Calculated properties

Q: What does r²SCAN give for Zn-doped Al at 850 K?
A: The Gibbs free energy of grain boundary segregation is -0.163 eV, the segregation energy at the most favorable site is -0.212 eV and the volume increase per atom of solute in solid solution is -1.002 Å³.